{"compound": "FeNbHf", "space_group": "Imma, orthorhombic", "system": "using the TaNbFe cell parameters", "method": "HSE06", "remark": "without LO-TO splitting", "highest-frequency Γ mode without LO–TO splitting [cm⁻¹]": 355}
{"compound": "MnBa2Te3", "space_group": "Pnma, orthorhombic", "method": "r²SCAN+rVV10", "total magnetic moment per atom [μB/atom]": 0.00}
{"compound": "Rh2MnSc", "space_group": "P4/mmm, tetragonal", "method": "r2SCAN", "largest atomic magnetic moment [μB]": 3.97, "saturation magnetization [T]": 0.86, "modulus of the electron spin polarization P(EF) [%]": 17, "energy of the lowest non-ferromagnetic order relative to the ferromagnetic state [meV per magnetic atom]": 46}
{"compound": "ZrPd6Si4", "space_group": "P-6m2", "method": "r2SCAN", "plasma frequency [eV]": 2.96, "rms Fermi velocity ⟨v_F²⟩^(1/2) [×10⁵ m/s]": 3.18, "product of resistivity and mean free path [×10⁻¹⁶ Ω m²]": 20.6, "minimum plasma frequency [eV]": 2.64, "maximum plasma energy ħω_p [eV]": 3.50, "ρλ product along the best axis [×10⁻¹⁶ Ω m²]": 13.0}
{"compound": "NbTaGe", "space_group": "Fmmm, orthorhombic", "method": "r2SCAN", "plasma frequency [eV]": 3.42, "rms Fermi velocity ⟨v_F²⟩^(1/2) [×10⁵ m/s]": 3.42, "product of resistivity and mean free path [×10⁻¹⁶ Ω m²]": 15.8, "minimum plasma frequency [eV]": 3.01, "maximum plasma energy ħω_p [eV]": 3.92, "ρλ product along the best axis [×10⁻¹⁶ Ω m²]": 12.1}
{"compound": "LiBH4 phase III", "method": "r2SCAN", "avg. Bader charge (Li) [e]": 0.91, "avg. Bader charge (B) [e]": 1.78, "avg. Bader charge (H) [e]": -0.67}
{"compound": "CdGa2TeSe3", "space_group": "P1", "method": "r²SCAN+rVV10", "electron density-of-states effective mass [m_e]": 0.17, "effective conduction band density of states (300 K) [cm^-3]": 1.7e+18, "E_CB2 − E_CB1 [eV]": 1.07, "hole effective mass mp* [m_e]": 0.62, "hole density-of-states effective mass [m_e]": 1.1, "VB effective density of states at room temperature [cm^-3]": 2.8e+19}
{"compound": "AuBaLiS2", "space_group": "P2/c, monoclinic", "method": "r²SCAN+rVV10", "m*h (6° off [10−1]) [m_e]": 0.61, "b-axis hole mass mh,b [m_e]": 0.98, "m*h (9° off [101]) [m_e]": 1.2}
{"compound": "CaYSn2", "space_group": "Pmc21", "method": "r2SCAN", "elastic modulus c11 [GPa]": 104, "elastic modulus c12 [GPa]": 29.1, "elastic modulus c13 [GPa]": 41.5, "elastic modulus c22 [GPa]": 102, "elastic modulus c23 [GPa]": 32.0, "elastic modulus c33 [GPa]": 88.3}
{"compound": "CdHgTeS", "space_group": "R3m, rhombohedral", "method": "HSE06 + SOC", "900 K thermoelectric power (TEP) without doping [μV K⁻¹]": -26}
{"compound": "CaSrS2", "space_group": "P4/mmm, tetragonal", "method": "r²SCAN+rVV10 shifted to the HSE06 gap", "static refractive index n(0)": 2.11, "ε∞": 4.44, "real refractive index (589 nm)": 2.19, "Δn (long-wavelength limit)": 0.001, "optical birefringence at 589 nm": 0.001, "Abbe number (νd)": 19}
{"compound": "Ta4RhSi", "space_group": "I422", "method": "LDA", "volume per atom [Å³/atom]": 16.0}
{"compound": "chalcopyrite CuGaTe2", "space_group": "I-42d", "system": "Mg on Ga's site, in the growth that favours it most", "method": "r²SCAN+rVV10 with HSE06 band edges", "ΔEf(q = 0) with the Fermi energy at the VBM [eV]": 0.63, "ΔEf(q = -1) with the Fermi energy at the VBM [eV]": 0.66}
{"compound": "MoP2O8", "space_group": "P-3m1, trigonal", "method": "r²SCAN+rVV10 shifted to the HSE06 gap", "static refractive index n(0)": 2.32, "ε∞": 5.38, "real refractive index (589 nm)": 2.68, "Δn (long-wavelength limit)": 0.052, "optical birefringence at 589 nm": 0.151, "absorption threshold for vertical transitions at α = 1 μm⁻¹ [eV]": 2.24}
{"compound": "YNiSi", "space_group": "P-6m2", "method": "r2SCAN", "real permittivity ε′ at 633 nm": -8.3, "optical dielectric constant (imaginary part, 633 nm)": 12}
{"compound": "C32H28N2O6S2", "space_group": "P-1, triclinic", "method": "HSE06", "calculated energy gap [eV]": 3.10}
{"compound": "IrNi15Ge4", "space_group": "P4/mmm, tetragonal", "method": "r2SCAN", "Ir spin moment magnitude (with SOC) [μB]": 0.78, "net spin moment μS from a spin-orbit calculation [μB per formula unit]": 4.57}
{"compound": "Ga7Ni5Sc", "space_group": "Imm2, orthorhombic", "method": "r2SCAN", "B0 [GPa]": 142}
{"compound": "CuCaI", "space_group": "P-3m1, trigonal", "method": "r2SCAN", "total magnetic moment per atom [μB/atom]": 0.00}
{"compound": "Sc2H2FBr3", "space_group": "P3m1, trigonal", "system": "[11-20]–[0001] shear strain: +6.75%", "method": "G0W0+BSE", "Eb^exc of the direct-exciton ground state [eV]": 0.576, "lowest bright exciton energy [eV]": 4.413, "n(589 nm) with excitonic effects": 2.295}
{"compound": "C10H8Cl2Cu2N2", "space_group": "P-1, triclinic", "method": "r²SCAN + SOC", "r2SCAN+SOC band gap [eV]": 1.33}
{"compound": "NpBr4", "space_group": "I4_1/amd, tetragonal", "system": "biaxial ε∥ = +2.25%, (100) plane", "method": "PBEsol+U", "maximum spin magnetic moment on a single atom [μB]": 3.270}
{"compound": "stannite-type HgCu2SiTe4", "system": "antisite Si on the Cu sublattice", "method": "r²SCAN+rVV10 with HSE06 band edges", "ZPL energy for electron capture by the +3 charge state [eV]": 0.56, "Franck–Condon relaxation energy on electron trapping by the +3 charge state [eV]": 0.24, "average phonon energy ⟨ħω⟩ for electron trapping at a defect of charge +3 [meV]": 19, "lower limit of the Huang-Rhys parameter for electron capture at q = +3": 12.6, "classical barrier height Eb for radiationless electron capture at defect charge +3 [eV]": 0.11, "photoluminescence peak energy for radiative recombination of a conduction-band electron with the defect in charge state +3 [eV]": 0.33}
{"compound": "pseudowollastonite-type BaGeO3", "system": "O-site N, 8f position, fractional coordinates 0.11, 0.31, 0.75, synthesis conditions most favouring the defect", "method": "r²SCAN with HSE06 band edges", "remark": "further charges may be stable", "ΔHf (EF = E_VBM + Eg/2) [eV]": 2.53}